DFT results

GdPtSn (P-62m) | PBE | density: 11.62 g/cm³ | cohesive energy: 5.21 eV/atom | states at Fermi level: 0.35 per eV per atom